Simulation summary

Task: estimate the r²SCAN result for K$_{4}$PdH$_{4}$Te [P4/mmm].
Answer: total magnetic moment per formula unit 0.00 μB